First-principles data

crystal  space group  case  functional  remark  electron work function [eV]
In6Rh5(001) surface  No. 71  13.6 Å film  r2SCAN meta-GGA  -  4.5
Ti7Ga2O6(100) surface  No. 12  top layer O, then Ti  r2SCAN meta-GGA  -  3.5
Nb2Ta7(11-20) surface  No. 164  top layer Nb2Ta7, then Nb2Ta7  r2SCAN meta-GGA  -  4.8
Mn2TaSe6  C2/m  (20-1) surface  r2SCAN+rVV10  -  5.2
Fe2MnGe2(101) surface  No. 51  top layer half a plane of Ge, then Ge and Fe  r2SCAN meta-GGA  -  4.7
TiWHf2C4(11-20) surface  No. 160  7.9 Å film  HSE06 hybrid DFT  -  3.8
Zr5U4C9(001) surface  No. 139  -  r2SCAN meta-GGA  -  2.6
CdPtRb2(111) surface  No. 63  -  r2SCAN meta-GGA  -  2.0
RuPu(110) surface  No. 221  9.4 Å film  DFT (PBEsol)  doubtful  3.1
Eu2PI(0001) surface  No. 166  top layer half a plane of I, then Eu  r2SCAN+rVV10  -  3.5
PdPtTe3S  No. 156  two-dimensional crystal, 1 layer  rev-vdW-DF2  doubtful  4.4
PrNi2In  Pmma  (100) surface, ending in half a plane of Ni over PrNiIn  r2SCAN meta-GGA  -  3.6
Al4GaFe7(10-10) surface  No. 164  7.0 Å film  HISS  doubtful: the cells may differ in a second way, such as a distortion that only some of them made, so their differences needn't come from the stated change  4.2
ZnYGe(11-28) surface  No. 194  -  r2SCAN meta-GGA  -  3.9
ZrFe3Ge2  P63/mmc  (10-13) surface  r2SCAN meta-GGA  -  4.5
CuNi3Ge6(112) surface  No. 139  no spin  r2SCAN meta-GGA  -  4.5
MoScGe(101) surface  No. 62  -  r2SCAN meta-GGA  -  3.6
NiTmSi2(131) surface  No. 63  top layer Ni, then Si  r2SCAN meta-GGA  -  4.2
Ce2CoSi2  C2/m  (001) surface  r2SCAN meta-GGA  -  2.8
GaNiRuMg(110) surface  No. 216  6.3 Å film  HISS  -  4.4
HgPt  -  thin (110)-oriented layer, about 8 Å thick, with Cd for the outermost Hg  HSE06 hybrid DFT  -  4.4
Ru2CuO6(001) surface  No. 136  top layer RuO2, then CuO2  r2SCAN meta-GGA  -  6.0
AlFe3Sc2(0001) surface  No. 194  -  r2SCAN meta-GGA  -  3.4
CoPtGe  -  thin (010)-oriented layer, about 9 Å thick (on the ordered crystal's own axes)  HISS  -  4.9